Simulation summary

At the r2SCAN + SOC level, ZrVAl in Imma shows an orbital moments (spins along b, V) of -0.031 μB and an orbital moments (spins along c, V) of -0.032 μB.

At the HSEsol level, Sn substituting for Hf in Ba3ScHf2O9 in P-3m1 (1 in 4) shows a density of states within about 0.4 eV of the Fermi level of 0.494 states/eV per atom.

At the r²SCAN level, BaSr3Mg4 in P4/mmm shows a mean Bader charge (Ba) of 0.89 e, a mean Bader charge (Sr) of 1.13 e and a mean Bader charge (Mg) of -1.07 e.

According to r²SCAN, CuAu4Al2 in R-3m has a states at the Fermi level of 0.23 per eV per atom.

At the r2SCAN+rVV10 level, NaPSr in P-62m (T = 600 K) shows a lattice thermal conductivity (a) of 1.6 W/(m K), a lattice thermal conductivity (b) of 1.6 W/(m K) and a lattice thermal conductivity (c) of 1.9 W/(m K).

According to r2SCAN + SOC, BiGeTe3 in P-31m (remark: The undoped crystal's own electrons and holes change the coefficient by 10 μV/K or more up to 10¹⁸ per cm³ at 300 K, up to 10¹⁹ at 600 K and up to 10²⁰ at 900 K, and the second set's often at heavier doping and lower temperature too. Those values, of which some even have their sign reversed, hang on the gap, and on giving electrons and holes the same relaxation time. r2SCAN usually makes a gap too narrow. HSE06 gives these bands a gap of 0.08 eV) has a undoped conductivity over relaxation time (300 K) of 0.18 ×10¹⁸ per Ω m s, a undoped conductivity over relaxation time (600 K) of 0.86 ×10¹⁸ per Ω m s and a undoped conductivity over relaxation time (900 K) of 2.3 ×10¹⁸ per Ω m s.

At the HSE06 level, Zn on Ga's site in InGaZnO4 in P2/m (an ordered alloy) shows a transition level above valence band (+1/0) of 0.05 eV, a transition level below conduction band (+1/0) of 2.93 eV, a transition level above valence band (0/-1) of 0.61 eV and a transition level below conduction band (0/-1) of 2.37 eV.

According to r²SCAN, AlGeHSr in P3m1 has a highest polar longitudinal frequency of 1375 cm-1.

At the r²SCAN level, Y3RuGa in Fmmm shows a nearest neighbours (Ga–Ga) of 2.46 Å and a nearest neighbours (Y–Ru) of 2.85 Å.

At the optPBE-vdW level, C2HgN2S2 in C2/m (under 0.5 GPa) shows a lowest optical phonon at the zone centre (negative if imaginary) of 33.97 cm⁻¹.

According to SCAN+rVV10, O3Ru2 in R-3c has an energy of formation of -1.0 eV per atom.

At the r2SCAN+rVV10 level, Ba2LaMnSe5 in Cmc2_1 shows a mean electron mass of 4.20 electron masses.

According to GGA-PBEsol, 2H-AlCuO2 has a computed band gap of 2.0 eV.

At the r2SCAN+rVV10 level, B2 CuSc shows a bulk modulus of 99 GPa.

At the r²SCAN level, Br2Cl4K2Mn in I4/mmm (+2.4% equibiaxial strain in (001), other strain components zero) shows a lowest optical phonon at the zone centre (negative if imaginary) of -26.47 cm⁻¹.

At the mTASK level, CH4N2O in P2_1/c shows a computed band gap of 8.3 eV.

According to HSE06, the V_Zr–V_O complex in HfO4Zr in Pc (alloy with ordered site occupancy) (remark: v_O–v_Zr(-6) may not be converged; shallow levels aren't counted) has a lowest stable charge of -6 e.

At the HSE06 level, O12Pb4Ti3Zr in I4mm shows a computed band gap with spin-orbit coupling of 3.24 eV.

At the r²SCAN level, BaLu2O4 in Pnma shows a mean phonon frequency (Ba) of 119 cm-1, a mean phonon frequency (Lu) of 135 cm-1 and a mean phonon frequency (O) of 377 cm-1.

According to r2SCAN+U+rVV10, K3MnCl6 in P21/c has an effective density of valence states at 300 K of 7.9e+20 per cm³, a distance to the next valence band of its spin of 0.00 eV and a distance to the valence top of the other spin of 0.58 eV.

At the HSE06 level, Se4SnZn2 in I-4 shows a computed widest gap near the Fermi level of 1.758 eV and a computed gap between filled and empty levels of 1.758 eV.

According to r²SCAN, CaCr2S4 in Imma has an elastic constant (C11) of 151 GPa, an elastic constant (C12) of 49.0 GPa, an elastic constant (C13) of 25.9 GPa, an elastic constant (C22) of 119 GPa, an elastic constant (C23) of 28.9 GPa and an elastic constant (C33) of 176 GPa.

According to r2SCAN+rVV10, As3PtTe4Y8 in R-3m has a log moment slope with log volume of 2.00 and a hydrostatic bulk modulus of 70.9 GPa.

According to r2SCAN with HSE06 band edges, a Ni_Zr center in Ruddlesden-Popper Ba2O4Zr in I4/mmm (at the allowed chemical potentials that minimize its formation energy) (remark: further charges may be stable) has a formation energy with Fermi level at valence band top (charge -1) of 2.60 eV, a formation energy with Fermi level at valence band top (charge -2) of 4.76 eV and a formation energy with Fermi level at valence band top (charge -3) of 9.91 eV.

At the r2SCAN+rVV10 level, Pb2YPaS6 in R3 shows a hole mass (in the ab plane) of 3.0 m_e and a hole mass (along c) of 2.6 m_e.

In experiments on AlLiO6Si2 (C2/c), the formation enthalpy is -3053.5 kJ/mol (α-spodumene, 298.15 K). According to r2SCAN+D4, α-spodumene (AlLiO6Si2) has an energy of formation of -3.1 eV per atom.

According to LDA, Al2Co2NiTi in Amm2 (remark: doubtful: it includes the strain energy of another functional's geometry) has an energy of formation of -0.6 eV per atom.

At the r2SCAN+rVV10 level, Sn2SbO6 in P42/mnm shows a density of 6.72 g/cm³, an energy above competing phases of 110 meV/atom, a cohesive energy of 4.70 eV/atom and a states at Fermi level of 0.23 per eV per atom.

According to PET-OMAD-S (machine-learned potential), Al2Mg2Si in P2/m has an elastic Debye temperature of 367.6 K.

According to r2SCAN+U, the (10-11) 4H-BaMn2O6Sr surface (terminated by BaO2 (out of BaO3) over Sr and, on the other side, terminated by O (out of BaO3) over Sr) has a mean surface energy of 1.16 J/m², a filled surface states above valence top of 0.22 eV, an empty surface states below conduction bottom of 0.52 eV and a mean tensile surface stress averaged over directions of 0.3 N/m.

According to r2SCAN with HSE06 band edges, a V_Ga center in AlGa3O6 in R-3 (Wyckoff 6c, x = 0, y = 0, z = 0.32, in the chemical potential limit that most favors the defect) has a formation energy with Fermi level at valence band top (charge +2) of 3.38 eV, a formation energy with Fermi level at valence band top (charge +1) of 4.49 eV, a formation energy with Fermi level at valence band top (charge -2) of 9.05 eV and a formation energy with Fermi level at valence band top (charge -3) of 11.61 eV.

At the PET-OMat-S (machine-learned potential) level, Zr2TiCo6Sn3 in Immm shows an energy of formation of -0.4 eV per atom.